Formula  Symmetry  Functional  Result
CZTS  No. 112  r2SCAN  cell volume V (Z = 2) 317.2 Å³
MgGa2F6  No. 15  r2SCAN  cell volume V (36 atoms) 531.4 Å³
RbCaSbCl6  P312  PBEsol  cell volume V 299.8 Å³; number of atoms in the cell 9; volume per atom 33.31 Å³
WMo3S4Se4  Pm  PBE+D3(BJ)  cell volume V (12 atoms) 223.2 Å³; volume per atom 18.60 Å³